Q: What does HSE give for C on O's site in amorphous HfAl2O5 (mean over sites) (remark: this method failed its lab check; a learned potential made the glass)?
A: The (2+/+) thermodynamic transition level above the valence band edge is 2.78 eV, the (2+/+) thermodynamic transition level below the conduction band edge is 2.95 eV, the (+/0) thermodynamic transition level above the valence band edge is 3.05 eV, the (+/0) thermodynamic transition level below the conduction band edge is 2.68 eV, the (0/-) thermodynamic transition level above the valence band edge is 3.58 eV and the (0/-) thermodynamic transition level below the conduction band edge is 2.15 eV.

Task: estimate the PET-OMat-S (machine-learned potential) result for intermetallic W2RuNi (Pmm2) (uniaxial strain ∥ [001]: -1%).
Answer: wavenumber of the lowest-lying optical phonon at the Brillouin zone centre (negative if imaginary) 49.02 1/cm

Task: estimate the r2SCAN with HSE06 band edges result for Li on Sr's site in Li2SrGeS4 (I-42m).
Answer: spectral width of the emission at T = 300 K (e⁻ capture, initial q = 0) 0.45 eV

Task: estimate the r2SCAN+rVV10 result for C22H28Cd2Cl2N4O6 (P-1).
Answer: d_NN(Cd–Cl) 2.57 Å

Q: What does r²SCAN give for K4Y3BiO8 (R-3m)?
A: The V/N is 16.4 A^3/atom.

Task: estimate the vdW-DF-C09 result for SiSn (Pmma) (+1.2% biaxial strain in the (001) plane).
Answer: V/N 27.6 A^3/atom

Q: What does r²SCAN give for Cs2PtC2 (cesium platinum carbide) (P-3m1) (T/K = 600)?
A: The v_median of heat carriers along the axis of largest κ is 6.2 km/s and the median heat-carrier lifetime in the most thermally conductive direction is 1.2 ps.

Task: estimate the r2SCAN+rVV10 with HSE06 band edges result for orthorhombic lanthanum yttrium oxide (110) on a tetragonal BaCu2O2(100) substrate.
Answer: valence band lineup (LaYO3 measured from BaCu2O2) -1.31 eV and conduction band lineup (LaYO3 measured from BaCu2O2) 2.46 eV

Task: estimate the r2SCAN+rVV10 result for Be4P2Te (P4_2/nmc).
Answer: shear modulus μ 63 GPa and E 151 GPa

Q: What does r2SCAN+rVV10 give for CuC32N8Cl16 (C2/m)?
A: The electron effective mass for density of states calculations is 3.5 m_0, the N_C (300 K) is 1.7e+20 cm^-3, the energy separation to the next conduction band of the same spin is 0.17 eV, the E_CBM(opposite spin) − E_CBM is 0.02 eV, the hole effective mass is 4.1 m_0 and the hole density-of-states effective mass is 3.6 m_0.

Q: What does r2SCAN+rVV10 give for Nb2WReSe8 (niobium tungsten rhenium selenide) (Pmm2)?
A: The total magnetic moment per atom is 0.14 μB per atom.

Q: What does HSE give for SrGa2As2O7 (R32)?
A: The calculated energy gap is 5.40 eV.

Q: What does r2SCAN+rVV10 give for K3BiTe3 (potassium bismuth telluride) (P2_13)?
A: The ⟨V_Bader⟩(K) is 22.8 Å3, the ⟨V_Bader⟩(Bi) is 36.1 Å3 and the ⟨V_Bader⟩(Te) is 55.5 Å3.

Task: estimate the r²SCAN result for YSbO2S (P2_1/m).
Answer: energy above hull (E_hull) 85 meV atom⁻¹, cohesion energy 5.29 eV atom⁻¹, density ρ 5.11 g cm⁻³ and formation energy with SOC -2.221 eV atom⁻¹

Task: estimate the r²SCAN result for Sc3AgGa5 (P-62m).
Answer: dimensionless electron–phonon coupling (EPC) strength λ 0.83, relative contribution of the three lowest phonon branches to λ 31 %, superconducting T_c 6.3 K, anisotropic T_c 7.9 K, McMillan superconducting critical temperature 6.7 K and critical temperature T_c estimated with the Allen–Dynes equation 7.0 K

Q: What does r2SCAN+U give for MnBaAsO6 (P312)?
A: The ⟨V_Bader⟩(Ba) is 25.6 Å3, the ⟨V_Bader⟩(Mn) is 6.5 Å3, the ⟨V_Bader⟩(As) is 5.9 Å3 and the ⟨V_Bader⟩(O) is 14.1 Å3.